| compound | space group | system | method | remark | result |
|---|---|---|---|---|---|
| ScAu5 | P4/mmm | on the lattice of YAu5 | vdW-DF | - | calculated E$_{gap}$ 0.00 eV |
| ordered ScI$_{0.5}$Br$_{1.5}$ | C2/m | - | r2SCAN+rVV10 | - | energy above the hull (EAH) 23 meV/atom; cohesive energy 4.03 eV atom⁻¹; D$_{calc}$ 4.43 g/cc; formation energy with SOC -1.634 eV atom⁻¹ |
| La4GeSe3 | Pm-3m | - | r2SCAN+rVV10 | - | principal plasma energy ratio ħω_p,mid/ħω_p,max 1; fraction of incident solar radiation absorbed by a flat surface 60 %; T$_{vis}$ (daylight, 10 nm thick film) 56 %; −ε′/ε″ (633 nm) 0.00; reflectance at 633 nm 27 %; ΔR between polarizations at 633 nm 0 points |
| W2SO5 | P4mm | +0.5% biaxial strain in the (110) plane | PBEsol | doubtful: it relaxed to a cell whose proportions differ from the given one's by over 8% | atomic volume 18.0 Å^3/atom |
| Cu2RbS4V | Ama2, orthorhombic | dysprosium on the copper site, crystallographic site 4b, atomic coordinates (0.25, 0.4, 0.25) | r2SCAN with HSE06 band edges | further charges may be stable; 4f levels left out | (2+/+) charge transition level above the VBM 0.58 eV; (2+/+) charge transition level below the CBM 1.57 eV |
| A15 Nb$_3$Pt | Pm$\bar{3}$n | substitutional yttrium on the platinum site (Y$_{Pt}$), site fraction 1/8 | r2SCAN | - | substitution energy E$_{sub}$ 3.82 eV |
| Y$_3$Ir$_4$P$_4$ | Immm | - | r2SCAN | - | E$_f$ -1.27 eV atom⁻¹ |
| V$_4$Pd | Fmmm | - | r2SCAN | - | NN V–V separation 2.50 Å; V–Pd nearest-neighbor distance 2.64 Å |
| Sc$_2$Pd$_5$Pt | Pbam | - | r2SCAN | - | N(E$_F$) with SOC 0.64 per eV per atom |
| titanium trisulphide (TiS$_3$) | P2$_1$/m | - | RPBE | - | E$_f$ -0.89 eV atom⁻¹ |
| Ba2HgF8 | Immm | - | r2SCAN | - | degree of spin polarisation at the Fermi energy -48 % |
| PbSi$_4$C$_5$ | I$\bar{4}$ | - | PBEsol | - | m$_e$* 0.34 m_0 |
| Nb$_2$VRu$_9$ | P4/mmm | - | r2SCAN | - | hyperbolic window width 0.00 eV; mean ε2 over 800–2500 nm (interband only, no Drude term) 60 |
| K$_2$TlVO$_4$ | Pmmn | - | r2SCAN | - | energy above the hull (EAH) 0.0 meV/atom; cohesive energy 4.62 eV atom⁻¹; D$_{calc}$ 4.49 g/cc; formation energy with SOC -2.128 eV atom⁻¹ |
| VMo$_2$Cr$_3$ | Cmmm | - | r2SCAN | - | Mo–Cr nearest-neighbor distance 2.57 Å; V–Cr nearest-neighbor distance 2.58 Å |
| RbAu$_5$ | P6/mmm | - | r2SCAN | - | D$_{calc}$ 13.47 g/cc; E$_{hull}$ (compound itself excluded from the hull) -43 meV/atom; cohesive energy 3.19 eV atom⁻¹; DOS(E$_F$) 0.22 per eV per atom |